In2 S2 Te1 (space group I41md, #109), S 2p3/2 XPS peak; hybrid DFT (HSE06); binding energy relative to the valence band maximum: 160.39 eV
Se4 Sn1 Y2 (space group Cmcm, #63); r2SCAN+rVV10; formation energy relative to the convex hull: 38 meV per atom; E_coh: 4.94 eV/atom; D_calc: 5.33 g/cm3; formation energy per atom including spin-orbit coupling: -1.660 eV/atom
Sb4 Se7 Si1 (space group P-3m1, #164); DFT (r2SCAN) (remark: doubtful: it includes the strain energy of another functional's geometry); E_f: -0.2 eV/atom
zabuyelite (Li2CO3) (space group C2/c, #15); DFT (r2SCAN); hole effective mass mh* at 11° from the (100) normal: 2.9 m0; hole effective mass along [010]: 19 m0; effective hole mass along a direction tilted 11° from the c axis: 41 m0
C30H24CoN4O14 (space group P-1, #2); r2SCAN+rVV10; absolute difference between majority- and minority-spin VBM energies: 0.44 eV; opposite-spin conduction band edge above the CBM: 0.10 eV
Al3 Au1 Sc3 Si2 (space group P-62m, #189); DFT (r2SCAN); absorptive part of the interband relative permittivity at 0.5 eV: 46; absorptive part of the interband relative permittivity at 0.75 eV: 32; absorptive part of the interband relative permittivity at 1 eV: 29; absorptive part of the interband relative permittivity at 1.25 eV: 21; absorptive part of the interband relative permittivity at 1.5 eV: 21; absorptive part of the interband relative permittivity at 2 eV: 20
Ag1 Cl3 Cs1 (space group I4/mmm, #139); r2SCAN+rVV10; L* value: 47; redness (a*): 12; b* (CIELAB color): 42; CIE 1976 a,b chroma: 44
Ba6 Ni5 O15 (space group R32, #155), -1% biaxial strain in the (10-10) plane; AK13; maximum site-projected spin moment: 1.607 Bohr magnetons
TiNi5Al2 (space group I4/mmm); DFT (r2SCAN); single-crystal elastic constant C11: 276 GPa; single-crystal elastic constant C12: 124 GPa; single-crystal elastic constant C13: 174 GPa; single-crystal elastic constant C33: 230 GPa; single-crystal elastic constant C44: 143 GPa; single-crystal elastic constant C66: 119 GPa
Lu1 Np1 O4 (space group R-3m, #166); DFT (r2SCAN); nearest-neighbour bond length d(Np–O): 2.12 Å; nearest-neighbour bond length d(Lu–O): 2.28 Å
Br6 Cs2 Po1 (space group Fm-3m, #225), holes; HSE06 + spin-orbit coupling; Seebeck coefficient S at T = 600 K and doping concentration 1e+18 cm⁻³: 742 uV/K; Seebeck coefficient S at T = 600 K and doping concentration 1e+19 cm⁻³: 544 uV/K; Seebeck coefficient S at T = 600 K and doping concentration 1e+20 cm⁻³: 344 uV/K; Seebeck coefficient S at T = 600 K and doping concentration 1e+21 cm⁻³: 138 uV/K
Hf2 O6 Pb1 (space group Pbcn, #60); DFT (r2SCAN); shear modulus: 69 GPa; E-modulus: 182 GPa